Calculated properties

Crystal; Symmetry; Functional; Remark; Result
LiBaLaTeO6; No. 216; LDA+U; -; "unit cell volume (Z = 4) 486.7 Å³; volume per atom 12.17 Å³"
Ba2UCdO6; No. 225; SCAN+rVV10; -; "unit cell volume 639.3 Å³; number of atoms in the cell 40"
NiGeTe4; No. 10; r2SCAN+rVV10; -; "unit cell volume (Z = 1) 153.4 Å³; volume per atom 25.56 Å³"
Fe2NiSn3; Cmmm; vdW-DF-cx; -; "unit cell volume 208.9 Å³; number of atoms in the cell 12"
BaScCuTe2Se; No. 36; r2SCAN; -; "unit cell volume 676.6 Å³; number of atoms in the cell 24"
gamma-CuI; -; r2SCAN; -; "unit cell volume 218.5 Å³; number of atoms in the cell 8"
Ta2O5; No. 65; RPBE; -; unit cell volume (Z = 2) 199.5 Å³
NaNS2; No. 44; MACE-MPA-0 (machine-learned potential); doubtful: it relaxed to a cell whose proportions differ from the given one's by over 8%; unit cell volume (8 atoms) 184.2 Å³